formula; symmetry; functional; result
W3SeO12; C2; DFT (PBEsol); unit cell volume (32 atoms) 353.5 Å³
orthorhombic YNiAg; Cmcm, orthorhombic; DFT (r2SCAN); volume of the unit cell (Z = 4) 228.2 Å³
tetragonal TiNbAu8Ag2; P4/mmm, tetragonal; PET-OMat-S (machine-learned potential); "volume of the conventional unit cell 213.4 Å³; number of formula units Z 1; volume per atom 17.78 Å³"
monoclinic double perovskite Lu2NiMnO6; -; r2SCAN+U; conventional cell volume (Z = 2) 210.6 Å³
BaLaAgTe3; Cmcm; r2SCAN+rVV10; unit cell volume (24 atoms) 819.6 Å³
trigonal Li2Be7Nb2O11; P3m1, trigonal; DFT (r2SCAN); "volume of the conventional unit cell (Z = 1) 173.6 Å³; volume per atom 7.890 Å³"
orthorhombic RhCo7; Fmmm, orthorhombic; DFT (PBEsol); "unit-cell volume 352.3 Å³; number of atoms in the cell 32"
ThNbGe2; Pnma; r2SCAN+rVV10; "volume of the unit cell 336.0 Å³; number of formula units Z 4"
tetragonal Pb2Bi2O4Se; I4/mmm, tetragonal; r2SCAN+rVV10; "volume of the conventional unit cell 342.5 Å³; number of atoms in the cell 18"
tetragonal PdNiGe; P4/nmm, tetragonal; DFT-LDA; "volume of the conventional unit cell 78.12 Å³; number of formula units Z 2"
orthorhombic Rb3K3OSe2; Fmm2, orthorhombic; BEEF-vdW; "conventional cell volume 1225 Å³; number of atoms in the cell 36"
monoclinic Pt2CoNi; C2/m, monoclinic; hybrid DFT (HSE06); "volume of the conventional unit cell 109.9 Å³; number of atoms in the cell 8"
monoclinic C6H8Cl2N2Pd; P2/c, monoclinic; r2SCAN+rVV10; "volume of the unit cell 424.1 Å³; number of atoms in the cell 38"
cubic NaBiSe2; Fd-3m, cubic; PBE+D3; volume of the unit cell (64 atoms) 1722 Å³
CuAu-ordered In0.5Ga0.5P; P-4m2, tetragonal; RPBE+D3; "unit cell volume (4 atoms) 93.90 Å³; volume per atom 23.47 Å³"
orthorhombic TaTe5; Cmcm, orthorhombic; r2SCAN+D3(BJ); unit cell volume (Z = 4) 751.6 Å³